Computed values

Formula & Space group & Functional & E_hull [meV/atom] & Cohesive energy per atom [eV/atom] & ρ [g cm⁻³] \\
\hline
C15H13NO3 & P-1 & r2SCAN+rVV10 & 291 & 5.08 & 1.47 \\